Simulation summary

| compound | space group | system | functional | remark | result |
|---|---|---|---|---|---|
| Al0.3125Ga0.6875N/GaN on GaN(10−10) | - | - | HSE06 + spin-orbit coupling | this method failed a lab check: barrier for holes | valence band discontinuity ΔEv (positive if higher in Al0.3125Ga0.6875N) -0.173 eV |
| TiCuTeO6 | C2/c | - | r²SCAN+U | - | Ti quadrupolar coupling magnitude 40.3 MHz; maximum titanium nuclear quadrupole resonance (NQR) frequency 8.21 MHz; Te-site Vzz 5.62 ×10²¹ V/m²; asymmetry parameter η of the Te EFG tensor 0.19 |
| Al2CuPd | P4/mmm | - | r²SCAN | - | formation energy -0.6 eV atom⁻¹ |
| GaIn3Sb4 | P-43m | - | r²SCAN+rVV10 | - | elastic stiffness constant C11 69.8 GPa; elastic stiffness constant C12 36.7 GPa; elastic stiffness constant C44 31.9 GPa |
| Pu2F5 | Ibam | - | r²SCAN+U | - | calculated bandgap 0.0 eV |
| NbNaO2 | P6_3/mmc | mobile holes (h⁺) | r²SCAN + spin-orbit coupling | - | thermoelectric power at 600 K and a carrier density of 1e+18 cm⁻³ 551 μV/K; thermoelectric power at 600 K and a carrier density of 1e+19 cm⁻³ 354 μV/K; thermoelectric power at 600 K and a carrier density of 1e+20 cm⁻³ 171 μV/K; thermoelectric power at 600 K and a carrier density of 1e+21 cm⁻³ 56 μV/K |
| monoclinic ScSr2SbO6 | - | Sb_Sc, in the growth that favours it most | r²SCAN with HSE06 band edges | further charges may be stable | formation energy at the VBM for charge state +2 -5.25 eV; formation energy at the VBM for charge state +1 -1.68 eV; formation energy at the VBM for charge state 0 1.55 eV |
| Be2SnGeP4 | I-4 | -0.5% biaxial strain in the (001) plane | HSE06 | - | calculated Eg (direct) 1.836 eV; E_strained − E_unstrained 0.481 meV/atom; avg. in-plane stress (+ = tension) -0.837 GPa |
| Hf0.81Ti0.11La0.08Ox glass | - | - | r²SCAN | a learned potential made the glass | total dielectric constant (electronic + ionic) 19.6 |
| CaY2Ir9 | R-3m | - | r²SCAN | - | formation energy -0.5 eV atom⁻¹ |
| PaCr2NiO8 | I-4m2 | - | r²SCAN+U | - | E_above_hull 220 meV/atom; ρ 5.80 g/cm³; heat of formation with spin-orbit effects included -2.223 eV atom⁻¹ |
| DyPS4 | I41/acd | - | r²SCAN | - | me* (DOS) 3.8 m_e; effective DOS Nc (T = 300 K) 1.9e+20 cm⁻³; energy separation to the next conduction band 0.00 eV; valence-band hole effective mass 1.6 m_e; mh* (DOS) 2.4 m_e; effective density of states at the valence band edge at 300 K 9.2e+19 cm⁻³ |